Computed values

PBE gives YNiC2 (space group Amm2) an E_form of -0.35 eV per atom.
HSE06 predicts that NaRbSeO₄ (space group I4̄, tetragonal) has an E_form of -1.42 eV per atom.
LDA gives C6F6 (space group P21/c) (remark: doubtful: it includes the strain energy of another functional's geometry) an E_form of -0.94 eV per atom.
r2SCAN gives La2Sc2Pt2O (space group I4/mmm) an E_form of -1.74 eV per atom.
r2SCAN predicts that BaCu₆P₂ (barium copper phosphide) (space group P4/mmm, tetragonal) has an E_form of -0.38 eV per atom.
r2SCAN+rVV10 predicts that CuPaSn2S5 (space group Cmc21) has an E_form of -0.96 eV per atom.
r2SCAN+rVV10 predicts that Cs2MgBr4 (space group Pnma) has an E_form of -1.93 eV per atom.
PET-OMat-S (machine-learned potential) gives Sn₄BiAs₂ (tin bismuth arsenide) (space group P1, triclinic) an E_form of 0.03 eV per atom.
HSE06+D3 predicts that CdGa₄As₄S (space group R3m, rhombohedral) has an E_form of -0.48 eV per atom.
r2SCAN gives the Sc-Cu-Ga compound Sc₂CuGa (space group P4/mmm, tetragonal) an E_form of -0.48 eV per atom.
r2SCAN+rVV10 predicts that CaCo₂O₄ (calcium cobalt oxide) (space group P2₁/m, monoclinic) has an E_form of -1.99 eV per atom.
MACE-MPA-0 (machine-learned potential) predicts that GaGeSb (space group R-3m) has an E_form of -0.03 eV per atom.
RPA@r2SCAN gives LaO₂ (lanthanum oxide) (space group I4/mmm, tetragonal) an E_form of -2.54 eV per atom.
r2SCAN predicts that InNbF₆ (indium niobium fluoride) (space group R3̄, rhombohedral) has an E_form of -3.00 eV per atom.
r2SCAN gives V₃S₅ (vanadium sulfide) (space group P1, triclinic) an E_form of -1.12 eV per atom.
r2SCAN predicts that the Pd-Ag compound Pd₄Ag₅ (space group C2/m, monoclinic) has an E_form of -0.07 eV per atom.
HSE06 gives NbTiCN (space group P2/m, monoclinic) an E_form of -1.19 eV per atom.
RPA@r2SCAN gives Ti₃WC₂N₂ (space group R3̄m, rhombohedral) an E_form of -1.12 eV per atom.
r2SCAN gives Ca2Pd3Au3 (space group Pmmm) an E_form of -0.65 eV per atom.
r2SCAN predicts that Mg5Ag2In2 (space group Cmce) has an E_form of -0.07 eV per atom.
r2SCAN gives AgNbS₃ (silver niobium sulfide) (space group Cmcm, orthorhombic) an E_form of -0.79 eV per atom.
r2SCAN+U gives AgCoF₅ (silver cobalt fluoride) (space group C2/c, monoclinic) an E_form of -1.79 eV per atom.
r2SCAN predicts that Na₃La₂YS₆ (sodium lanthanum yttrium sulfide) (space group C2/m, monoclinic) has an E_form of -2.13 eV per atom.
PBEsol gives the Ni-Ag-Cu compound NiAg₂Cu₄ (space group R3m, rhombohedral) an E_form of 0.12 eV per atom.